DFT results

According to WC, BP [R-3m] has a calculated E_g of 0.73 eV. When BP (adamantine, F-43m) is measured, the band gap is 2.0 eV (300 K).
According to DFT (LDA), YSc5AlN7 [R3m, No. 160] has a calculated E_g of 0.00 eV.
According to hybrid DFT (HSE06), Tl2Cu3(AsF6)F6 [R-3m, No. 166] has a calculated E_g of 0.00 eV.
At the hybrid DFT (HSE06) level, AgCu2SbSe4 [I-42m, No. 121] shows a calculated E_g of 0.28 eV.
According to hybrid DFT (HSE06), PbMgCd2F8 [P2/m] has a calculated E_g of 4.91 eV.
At the SOGGA level, a TiCo(010) slab [Pnma, No. 62] (12.2 Å thick) shows a calculated E_g of 0.00 eV. Measurements on bulk TiCo (Pm-3m) find a band gap of 0 eV (a metal, no gap).
According to hybrid DFT (HSE06), LaTaN3 [C2/m, No. 12] has a calculated E_g of 2.54 eV.
According to DFT (r2SCAN), YAlCO [R-3m, No. 166] has a calculated E_g of 0.82 eV.